Simulation summary

| Crystal | Space group | Method | r²SCAN energy gap with spin-orbit interaction [eV] |
|---|---|---|---|
| CsKLi2Te2 | P4mm | r²SCAN + SOC | 2.51 |
| C15H11BrN2O | P-1 | r²SCAN + SOC | 3.07 |
| Li3AlSiO5 | Pna2_1 | r²SCAN + SOC | 5.70 |
| C9H15NO3 | P2_1 | r²SCAN + SOC | 4.63 |
| Li3LuI6 | C2 | r²SCAN + SOC | 3.40 |
| AgGaGe2O6 | C2/c | r²SCAN + SOC | 1.43 |
| GaVO4 (gallium vanadate) | Cmcm | r²SCAN + SOC | 3.56 |
| C11H17N5O5 | C2 | r²SCAN + SOC | 3.28 |